Within WC, TaPt2Pd [Pmmn] is found to have a cell volume V of 122.5 Å³ and a number of atoms in the cell of 8.
orthorhombic caustic soda was studied in r²SCAN, where its cell volume V equals 125.8 Å³, its number of formula units Z equals 4 and its volume per atom equals 10.48 Å³.